First-principles data

1. orthorhombic Ca$_{3}$Te$_{2}$Se (Immm): r2SCAN+rVV10 Ca–Se nearest-neighbor distance 2.99 Å, Ca–Te nearest-neighbor distance 3.12 Å
2. calcium magnesium orthosilicate olivine (100) surface, top layer Ca, then 2 O, from the bulk band edges: r2SCAN meta-GGA conduction band minimum below the vacuum level -1.28 eV
3. triclinic gold scandium oxide (Au$_{3}$ScO$_{6}$) (P$\bar{1}$), native Sc interstitial: r2SCAN with HSE06 band edges (remark: further charges may be stable) transition level ε(3+/1+) measured from the VBM 1.18 eV, transition level ε(3+/1+) measured down from the CBM 1.36 eV
4. rhombohedral Nb$_{4}$C$_{3}$O$_{2}$ (R$\bar{3}$m): isotropic Eliashberg theory in PBEsol isotropic Eliashberg T$_{c}$ 15.6 K
5. orthorhombic terbium palladium germanide (TbPdGe$_{2}$) (Immm): r2SCAN meta-GGA (ρλ)_max (worst transport axis) 39.1 ×10⁻¹⁶ Ω m²
6. RbAgPS3 (C2/m): r2SCAN+rVV10 shifted to the HSE06 gap refractive index in the long-wavelength limit 2.21, ion-clamped dielectric constant 4.91, refractive index at a wavelength of 589 nm 2.33, Δn (long-wavelength limit) 0.053, birefringence at a wavelength of 589 nm 0.092, ν$_{d}$ 13
7. monoclinic Ta$_{2}$OCl$_{8}$ (C2/m): HSE06 hybrid DFT computed min. direct gap 4.20 eV, computed E$_{g}$ (with SOC) 4.04 eV, computed lowest direct energy gap with spin–orbit effects 4.12 eV
8. rhombohedral gold tin phosphide (Au$_{4}$SnP$_{10}$) (R3m), hole transport: r2SCAN with spin–orbit coupling (remark: The undoped crystal's own electrons and holes change the coefficient by 10 μV/K or more up to 10²⁰ per cm³ at 300 K, up to 10²⁰ at 600 K and up to 10²¹ at 900 K, and the second set's often at heavier doping and lower temperature too. Those values, of which some even have their sign reversed, hang on the overlap, and on giving electrons and holes the same relaxation time. r2SCAN can close a real gap. HSE06 gives these bands no gap) maximum power factor per unit relaxation time (PF/τ) at 300 K 4.3 ×10¹⁰ W/(m K² s), maximum power factor per unit relaxation time (PF/τ) at 600 K 9.0 ×10¹⁰ W/(m K² s), maximum power factor per unit relaxation time (PF/τ) at 900 K 13 ×10¹⁰ W/(m K² s)
9. BaAu3Ga2 (Cmcm): r2SCAN meta-GGA formation energy per atom -0.59 eV/atom
10. weberite-type La3TaO7 (Cmcm), (001) surface, ending in La2O3 over 2 O, from the bulk band edges: HSE06 hybrid DFT surface ionization energy 4.88 eV
11. trigonal barium tin telluride (BaSn$_{2}$Te$_{3}$) (P$\bar{3}$m1): r2SCAN+rVV10 mean onsite force constant of the barium atoms 64 N/m, mean onsite force constant of the tin atoms 36 N/m, mean onsite force constant of the tellurium atoms 54 N/m
12. C54 TiGe2 (Fddd), +0.5% biaxial strain in the (001) plane: HSE03 softest optical mode frequency at q = 0 (negative if unstable) 92.27 cm⁻¹
13. Rh2InSn (I4/mmm): r2SCAN meta-GGA interband ε$_{2}$ at 3 eV 9.4, interband ε$_{2}$ at 5 eV 11
14. tetragonal Sc$_{4}$ZrRh intermetallic (P4/mmm): r2SCAN meta-GGA volume 21.9 Å³ per atom
15. Mg2CuAg (Fm-3m): r2SCAN meta-GGA optical dielectric constant (real part, 633 nm) -12, imaginary part of the relative permittivity at 633 nm 24
16. rhombohedral Cs$_{3}$RbPb$_{5}$Po(CO$_{3}$)$_{4}$F$_{4}$ (R3m): HSE06 hybrid DFT computed energy gap 2.47 eV